Computed values

PBEsol run on ZrPtGe (F-43m), +2% equibiaxial strain in (111) finished: longitudinal speed of sound in a polycrystal = 4.708 km/s, transverse speed of sound in a polycrystal = 2.462 km/s, elastic Debye temperature = 303.9 K
PBEsol run on Na2Te (Fm-3m), +0.8% uniaxial strain along [110] finished: longitudinal speed of sound in a polycrystal = 3.442 km/s, transverse speed of sound in a polycrystal = 1.962 km/s, elastic Debye temperature = 205.0 K